formula & space group & system & method & remark & mean electron effective mass [electron masses] & experiment \\
\hline
Al2 As1 In1 Sb2 & I-4m2, tetragonal & - & DFT (LDA) & - & 0.04 & - \\
Ge4 N8 Si1 Sn1 & R3m, rhombohedral & +1% biaxial strain in the (0001) plane & DFT-PBEsol & - & 0.46 & - \\
As1 In3 P2 & I-4m2, tetragonal & - & DFT (r2SCAN) & - & 0.05 & - \\
In1 N2 Sc1 & R3m, rhombohedral & - & DFT-PBE & - & 0.21 & - \\
Sc2LuAl3O9 & Cmmm & - & DFT-PBE & - & 0.74 & - \\
Au1 I7 Pb2 & P-1, triclinic & - & r²SCAN+rVV10 & - & 0.74 & - \\
Cl4 K1 Rb3 & Pm-3m, cubic & - & DFT-PBE & - & 0.44 & - \\
Be1 Cd1 Te3 Zn1 & P3m1, trigonal & - & PBEsol+D3(BJ) & - & 0.11 & - \\
As3 Mg6 Sb1 & Cm, monoclinic & - & DFT (LDA) & - & 0.24 & - \\
Li1 N2 Na1 O6 & R-3, rhombohedral & - & DFT-PBE & - & 2.86 & - \\
Al1 Ga1 P2 & P-4m2, tetragonal & - & LDA+SOC & doubtful & 0.42 & - \\
Be1 S2 Zn1 & P-4m2, tetragonal & - & DFT (LDA) & - & 0.39 & - \\
rock-salt CaS & Fm-3m, cubic & at 3 GPa & DFT (r2SCAN) & - & 0.39 & - \\
TiSiC2 & P-4m2 & - & DFT-PBEsol & - & 0.50 & - \\
La2 O2 Te1 & I4/mmm, tetragonal & +3% biaxial strain in the (001) plane & DFT-PBE & doubtful & 1.52 & - \\
rock-salt RbCl & - & - & DFT (r2SCAN) & - & 0.43 & electron mass = 1 m_e (polaron mass, low magnetic field, approximate, cyclotron resonance) \\
Ca1 Mg1 O6 Si2 & R-3, rhombohedral & - & DFT-PBEsol & - & 0.54 & - \\
zinc-blende AlSb & - & - & mBJ & - & 0.32 & electron mass = 0.39 m_e (zincblende, X minimum) \\
GaSb-I & - & at 2 GPa & DFT-PBEsol & doubtful: the gap is so narrow that the bands may be inverted & 0.02 & GaSb (cubic, F-43m) at ambient pressure: electron mass = 0.041 m_e \\
Ga1 In1 N3 Sc1 & P3m1, trigonal & - & DFT-PBEsol & - & 0.37 & - \\
Cs$_2$AgSbCl$_6$ double perovskite & Fm-3m, cubic & +1.2% biaxial strain in the (111) plane & WC & - & 0.36 & - \\
TiSi3C4 & P-4m2 & -1% biaxial strain in the (001) plane & DFT (LDA) & - & 0.81 & - \\
ZB InP & - & +2% biaxial strain in the (111) plane, other dimensions held & DFT-PBEsol & doubtful: the gap is so narrow that the bands may be inverted & 0.03 & unstrained InP (zincblende, F-43m): electron mass = 0.08 m_e (298 K) \\
3C-SiC & - & -1% uniaxial strain along [001] & DFT-PBE & - & 0.30 & unstrained SiC (zincblende, F-43m): electron mass = 0.31 m_e \\